Simulation summary

Formula; Symmetry; Theory; Remark; Result
In₃P₂As; P3m1; GFN1-xTB (tight binding); -; unit-cell volume (Z = 1) 162.2 Å³
FePtO₄; Imm2; PBEsol; -; volume of the conventional unit cell (24 atoms) 233.0 Å³
zinc blende CdSe; -; MACE-MPA-0 (machine-learned potential); -; "volume of the unit cell 242.4 Å³; number of formula units Z 4; volume per atom 30.30 Å³"
ordered Hf₀.₅Ti₀.₅O₂; P4̄m2; SevenNet-l3i5 (machine-learned potential); -; "unit cell volume 64.03 Å³; number of atoms in the cell 6"
AgMnPO5; P-1; PBEsol; -; "unit-cell volume 172.1 Å³; number of formula units Z 2"
Ca₂RuIn; C2/m; r2SCAN; -; "unit cell volume 457.8 Å³; number of formula units Z 4; volume per atom 28.61 Å³"
Rb₂PbSn₂Se₄; C2/m; PBEsol; -; "volume of the unit cell 571.6 Å³; number of atoms in the cell 18; volume per atom 31.76 Å³"
Ru₃Co; Pmm2; PBEsol; -; volume of the conventional unit cell (Z = 1) 50.29 Å³
InGa₃Sb₄; P4̄2₁m; r²SCAN+rVV10; -; "unit cell volume 955.8 Å³; number of formula units Z 4; volume per atom 29.87 Å³"
Ru₂Si₃; Pbcn; rev-vdW-DF2; -; "unit cell volume 554.8 Å³; number of formula units Z 8; volume per atom 13.87 Å³"
Y₂SnTe₄; Cm; r2SCAN; -; "unit-cell volume 494.4 Å³; number of atoms in the cell 14; volume per atom 35.32 Å³"
wurtzite AlP; P63mc; PBEsol; -; "conventional cell volume 81.85 Å³; number of atoms in the cell 4"
ZrNb₂ReS₈; P3m1; GFN1-xTB (tight binding); doubtful: it relaxed to a cell whose proportions differ from the given one's by over 8%; "unit cell volume 215.7 Å³; number of atoms in the cell 12; volume per atom 17.97 Å³"
WHfSi₂; P2₁/m; optPBE-vdW; -; "cell volume V 127.6 Å³; number of atoms in the cell 8"
Ca₆NiAu₇; R3̄; PBE; -; "unit cell volume (hexagonal axes, 42 atoms) 966.8 Å³; volume per atom 23.02 Å³"
YIr2B2; Fddd; HSE12s; -; "unit cell volume 573.8 Å³; number of atoms in the cell 40"